Calculated properties

Crystal, Space group, Method, Unit cell volume [Å³], Number of atoms in the cell
Hf6IrSb2, P-62m, DFT-r2SCAN, 189.6, 9